DFT results

HSE06 hybrid DFT predicts that vanadium at the Si position adjacent to Cl at the C position in 4H-SiC has a net spin moment at charge +3 of 1 Bohr magnetons, a net spin moment at charge +2 of 2 Bohr magnetons and a net spin moment at charge -1 of 3 Bohr magnetons.

HSE06 hybrid DFT gives Zn at the Al position adjacent to Y at the Al position in wurtzite AlN (space group P63mc) a net spin moment at charge +1 of 2 Bohr magnetons, a net spin moment at charge 0 of 1 Bohr magnetons and a net spin moment at charge -1 of 0 Bohr magnetons.